## KBiHg$_{2}$Br$_{8}$ [P$\bar{1}$, triclinic]
HSE06 hybrid DFT results
calculated monolayer energy gap: 3.57 eV

## SnP$_{2}$Se$_{6}$ [R3, rhombohedral]
HSE06 hybrid DFT results
calculated monolayer energy gap: 1.60 eV

## BaNbAs [P4/nmm, tetragonal]
r²SCAN+rVV10 results
calculated monolayer energy gap: 0.00 eV

## Sr5Ag2N [Fmmm]
r²SCAN+rVV10 results
calculated monolayer energy gap: 0.00 eV

## Fe$_{2}$Ga$_{2}$S$_{5}$ [P$\bar{3}$m1, trigonal]
r²SCAN+rVV10 results
calculated monolayer energy gap: 0.48 eV
calculated lowest single-layer direct bandgap: 0.57 eV

## GaPoCl [Pnnm, orthorhombic]
HSE06 hybrid DFT results
calculated monolayer energy gap: 2.56 eV

## La2SiO4I2 [P-1]
HSE06 hybrid DFT results
calculated monolayer energy gap: 4.66 eV

## ZrVTe4 [C2/m]
r²SCAN+rVV10 results
calculated monolayer energy gap: 0.00 eV